| Compound | Symmetry | Functional | Result |
|---|---|---|---|
| tetragonal MnNiRh2 | P4/mmm, no. 123 | r2SCAN meta-GGA | interband ε_2 at 3 eV 18; interband ε_2 at 5 eV 5.5 |
| rhombohedral AgAuGa2Sc4 | R-3m, no. 166 | r2SCAN meta-GGA | bulk modulus K 94 GPa |